First-principles data

Cs$_3$Y$_2$PuSe$_6$ (space group C2/m) by r²SCAN+rVV10 → Pu atomic magnetic moment μ(Pu) 4.83 Bohr magnetons
TiRuC (space group P-62m) by DFT-r2SCAN → Ru atomic magnetic moment μ(Ru) 0.06 Bohr magnetons